First-principles data

When the (10-14) surface of NaNdO2 (space group R-3m) is calculated with r2SCAN meta-GGA, the specific surface energy is 0.71 J m-2.

We ran r2SCAN meta-GGA on a rhombohedral strontium ruthenium oxide SrRuO₃(0001) slab (space group R-3c) (outermost layer half a layer of Ru, subsurface SrO₃) and found that its specific surface energy is 1.44 J m-2.